DFT results

Crystal & Symmetry & Method & Result \\
\hline
Fe$_{3}$Pt$_{2}$Pd$_{3}$Ni$_{4}$ & P2/m, No. 10 & EAM (force field) & volume of the conventional unit cell 151.5 Å³; number of formula units Z 1 \\
BaPb$_{2}$Sb$_{2}$ & Cmc2$_{1}$, No. 36 & DFT (PBEsol) & volume of the conventional unit cell (Z = 4) 695.4 Å³ \\
wurtzite CdS & - & Stillinger-Weber (force field) & volume of the conventional unit cell (Z = 2) 99.33 Å³; volume per atom 24.83 Å³ \\
CaBi$_{2}$SiO$_{6}$ & R3, No. 146 & DFT-LDA & volume of the conventional unit cell (hexagonal axes, 30 atoms) 365.6 Å³; volume per atom 12.19 Å³ \\
CuYIn & P6$_{3}$/mmc, No. 194 & DFT-LDA & volume of the conventional unit cell (6 atoms) 120.9 Å³; volume per atom 20.16 Å³ \\
Sr2Fe2O5 & Pbcm & SevenNet-0 (machine-learned potential) & volume of the conventional unit cell 1016 Å³; number of atoms in the cell 72; volume per atom 14.11 Å³ \\
Ca$_{2}$ZnSb$_{2}$ & C2/m, No. 12 & DFT (PBEsol) & volume of the conventional unit cell 525.1 Å³; number of atoms in the cell 20; volume per atom 26.25 Å³ \\
Ag4In4Te7Se & P1 & r2SCAN meta-GGA & volume of the conventional unit cell (16 atoms) 535.5 Å³ \\
BaMg2Sb2 & I4/mmm & r2SCAN meta-GGA & volume of the conventional unit cell 309.9 Å³; number of atoms in the cell 10; volume per atom 30.99 Å³ \\
NaHgCdGaPo4 & I-4 & HSE06+D3 & volume of the conventional unit cell (Z = 2) 570.4 Å³; volume per atom 35.65 Å³ \\
CaGe$_{2}$O$_{5}$ & P$\bar{1}$, No. 2 & PET-OMat-S (machine-learned potential) & volume of the conventional unit cell (16 atoms) 189.6 Å³ \\
defect chalcopyrite ZnGa2Se4 & I-4 & r2SCAN meta-GGA & volume of the conventional unit cell (Z = 2) 338.9 Å³ \\
Cu$_{6}$SnSb & Fm$\bar{3}$m, No. 225 & TPSS & volume of the conventional unit cell 453.2 Å³; number of atoms in the cell 32 \\
ordered PtSe$_{0.5}$S$_{0.5}$ & P4/mmm, No. 123 & SevenNet-l3i5 (machine-learned potential) & volume of the conventional unit cell (4 atoms) 70.44 Å³ \\
hR3-CaSi$_{2}$ & - & r2SCAN+rVV10 & volume of the conventional unit cell (hexagonal axes, Z = 3) 199.8 Å³; volume per atom 22.20 Å³ \\
SrZn$_{2}$Sb$_{2}$ & P$\bar{3}$m1, No. 164 & r2SCAN meta-GGA & volume of the conventional unit cell 136.2 Å³; number of formula units Z 1 \\